First-principles data

r2SCAN+rVV10 predicts that TiTl2TeO6 [R3, No. 146] has a unit cell volume (hexagonal axes) of 498.0 Å³ and a number of formula units Z of 3.

r2SCAN+U gives MnFeRuO6 [P312] a unit-cell volume of 90.36 Å³ and a number of formula units Z of 1.

GGA-PBEsol gives SnCu2MgS4 [P-42m, No. 111] a volume of the unit cell of 161.8 Å³ and a number of formula units Z of 1.

optPBE-vdW predicts that AuSb [P21/m, No. 11] has a unit-cell volume (4 atoms) of 94.88 Å³.

r2SCAN+SOC predicts that AlNaSe2 [I4/mcm, No. 140] has a unit cell volume of 369.8 Å³ and a number of formula units Z of 4.

SevenNet-0 (machine-learned potential) predicts that Si2GeSn [Cm] has a cell volume V of 591.0 Å³, a number of formula units Z of 6 and a volume per atom of 24.62 Å³.

PET-MAD-S 1.6 (machine-learned potential) predicts that Pd2AuHg [Fm-3m] has a cell volume V of 272.2 Å³ and a number of formula units Z of 4.

r²SCAN gives TaLi3O4 [P2/c, No. 13] a unit cell volume (Z = 6) of 446.4 Å³.

PBE+U predicts that Be2Gd5Ru3 [I213] has a volume of the conventional unit cell of 853.2 Å³, a number of formula units Z of 4 and a volume per atom of 21.33 Å³.

r²SCAN predicts that BaB2O4 [Pbcn, No. 60] has a volume of the unit cell (Z = 4) of 394.8 Å³.

r²SCAN predicts that InMgCuTe3 [Cm, No. 8] has a cell volume V of 378.1 Å³ and a number of formula units Z of 2.

MACE-MPA-0 (machine-learned potential) gives ScZnAlO4 [R3m] a volume of the conventional unit cell (hexagonal axes) of 234.0 Å³ and a number of formula units Z of 3.

LDA gives GaSc2Mg [P4/mmm, No. 123] a volume of the conventional unit cell of 76.27 Å³ and a number of atoms in the cell of 4.

rev-vdW-DF2 predicts that Al2PBr [P-6m2, No. 187] has a volume of the conventional unit cell of 204.7 Å³ and a number of atoms in the cell of 8.

HSE predicts that PtAg5 [Pmmm, No. 47] has a conventional cell volume (6 atoms) of 102.8 Å³.

GGA-PBEsol predicts that RhNi6Ag [P4/mmm] has a conventional cell volume (8 atoms) of 92.94 Å³ and a volume per atom of 11.62 Å³.

r2SCAN+rVV10 gives C13H10ClN3O3 [P-1, No. 2] a unit-cell volume (Z = 2) of 573.6 Å³.

r2SCAN+SOC gives Ga5YLa4 [P4/mmm, No. 123] a unit cell volume of 259.4 Å³, a number of atoms in the cell of 10 and a volume per atom of 25.94 Å³.

PBE+D3(BJ) predicts that Sn2Ti2S5Te3 [Pm, No. 6] has a cell volume of 284.9 Å³ and a number of atoms in the cell of 12.

r²SCAN predicts that HgSr2AsSb [Cmc21, No. 36] has a volume of the unit cell of 626.1 Å³, a number of formula units Z of 4 and a volume per atom of 31.31 Å³.

EAM (force field) gives Ag6Co [R-3m, No. 166] a unit cell volume (hexagonal axes, 21 atoms) of 342.1 Å³.

AM05 gives Heusler AlRu2Nb a unit cell volume (16 atoms) of 230.0 Å³.

r²SCAN gives Y3Zr2Pt3 [P63/mcm] a cell volume V of 356.6 Å³ and a number of formula units Z of 2.

r²SCAN gives Ba2ScTiO6 [Fm-3m] a volume of the conventional unit cell of 545.2 Å³ and a number of formula units Z of 4.

B3LYP gives Ga4In2PAs5 [Pmm2, No. 25] a cell volume (Z = 1) of 303.8 Å³.

PET-MAD-S 1.6 (machine-learned potential) predicts that L10 AuPd [P4/mmm, No. 123] has a unit-cell volume of 32.64 Å³ and a number of atoms in the cell of 2.

r2SCAN+rVV10 predicts that Sc2SnSiSe6 [P-1] has a unit cell volume of 527.2 Å³ and a number of atoms in the cell of 20.

r2SCAN+rVV10 predicts that Zn3HgTe4 [I-42m, No. 121] has a unit cell volume of 473.6 Å³ and a number of formula units Z of 2.

GGA-PBEsol predicts that AlMn6BSb [P-6, No. 174] has a cell volume V (Z = 1) of 109.0 Å³ and a volume per atom of 12.11 Å³.

PET-OMAD-S (machine-learned potential) gives AlGa2In3As6 [C222, No. 21] a unit cell volume of 610.2 Å³ and a number of atoms in the cell of 24.

vdW-DF-C09 predicts that Al2In2SbAs3 [P3m1, No. 156] has a unit cell volume of 221.3 Å³, a number of formula units Z of 1 and a volume per atom of 27.66 Å³.

PET-OMat-S (machine-learned potential) predicts that AlGaInSb3 [P3m1, No. 156] has a unit cell volume of 387.0 Å³ and a number of formula units Z of 2.